We ran DFT-r2SCAN on ZrNi4As2 [P42/mnm] and found that its electrons per atom (filled shells, As 4p) is 3.8 and its band centre from the Fermi level (filled shells, As 4p) is -5.21 eV.
When Cd1 F6 Mn1 Pb1 [P312, trigonal] is calculated with rSCAN (remark: doubtful: it includes the strain energy of another functional's geometry), the formation energy is -2.65 eV/atom.
When a Sb dopant on a Te site in Ba1 Te3 [P4̄2₁m, tetragonal] (2c (0, 0.5, 0.12)) is calculated with DD-RSH-CAM, the transition level above valence band (+1/0) is 0.44 eV, the transition level below conduction band (+1/0) is 1.04 eV, the transition level above valence band (0/-1) is 0.57 eV and the transition level below conduction band (0/-1) is 0.90 eV.
When N6 W1 Zr3 [Cmc2₁, orthorhombic] is calculated with DFT-r2SCAN (remark: signs depend on the cell's orientation), the electrons' part of the Pockels coefficient (r23) is -1.60 pm/V, the electrons' part of the Pockels coefficient (r33) is 1.42 pm/V, the electrons' part of the Pockels coefficient (r42) is -1.40 pm/V, the electrons' part of the Pockels coefficient (r13) is -0.75 pm/V and the electrons' part of the Pockels coefficient (r51) is -0.69 pm/V.
When neutral interstitial Se in ordered Hf₀.₂₅Zr₀.₇₅S₁.₅Se₀.₅ [P1, triclinic] (vs. pure elements, 24 atoms/cell) is calculated with r2SCAN+D3(BJ)-ATM (remark: doubtful: it includes the strain energy of another functional's geometry), the formation energy is 1.64 eV.
When Nb1 P2 Se7 [R3̄c, rhombohedral] is calculated with r2SCAN+rVV10, the volume is 27.1 Å³/atom.
When Nb1 Ni1 Sn1 [F4̄3m, cubic] is calculated with DFT-r2SCAN, the electrons per atom (filled shells, Sn 5p) is 3.0 and the band centre from the Fermi level (filled shells, Sn 5p) is -3.89 eV.
We ran DFT-r2SCAN on Fe4 Ir3 Rh2 [C2/m, monoclinic] (remark: metallic, and in good metals electrons carry most of the heat) and found that its bulk over shear modulus is 2.05, its longitudinal sound speed is 5.34 km/s, its transverse sound speed is 2.90 km/s, its mean sound speed is 3.23 km/s, its Debye temperature is 406 K and its minimum lattice thermal conductivity is 1.1 W/(m K).
We ran DFT-r2SCAN on Pt2 Re2 Ta5 [I4/mmm, tetragonal] and found that its bulk modulus is 262 GPa.
When a F dopant on an O site in K1 Na1 O5 Sm1 Ta1 [P4/nmm, tetragonal] (Wyckoff position 8j (0.02, 0.02, 0.67)) is calculated with r2SCAN with HSE06 band edges (remark: further charges may be stable; 4f levels left out), the transition level above valence band (+1/0) is 4.38 eV and the transition level below conduction band (+1/0) is 0.70 eV.
We ran r2SCAN+rVV10 on the 193Ir Mössbauer spectrum of Ba8IrF2 [C2/m] and found that its isomer shift against Ir metal (Ir) is 3.22 mm/s.
We ran DFT-r2SCAN on TaNbC2 [R-3m] and found that its bulk modulus is 325 GPa.
When In1 S2 Zr1 [P3̄m1, trigonal] is calculated with DFT-r2SCAN, the states at the Fermi level per eV per atom of its element (In 5s) is 0.078, the states at the Fermi level per eV per atom of its element (In 5p) is 0.54, the states at the Fermi level per eV per atom of its element (Zr 4d) is 0.77 and the states at the Fermi level per eV per atom of its element (S 3p) is 0.096.
We ran r2SCAN+rVV10 on La3AuSnSe7 [P63] and found that its mean Bader basin volume (La) is 21.7 Å³, its mean Bader basin volume (Au) is 22.3 Å³, its mean Bader basin volume (Sn) is 18.9 Å³ and its mean Bader basin volume (Se) is 30.2 Å³.
We ran r2SCAN with HSE06 band edges on interstitial Bi in Bi3 O7 Sb1 [P1̄, triclinic] (growth conditions giving the lowest defect formation energy) and found that its formation energy with Fermi level at valence band top (charge +3) is -3.10 eV and its formation energy with Fermi level at valence band top (charge +1) is 1.66 eV.
We ran DFT-r2SCAN on Ac1 Al3 Zn1 [I4mm, tetragonal] and found that its states at Fermi level with spin-orbit coupling is 0.25 per eV per atom.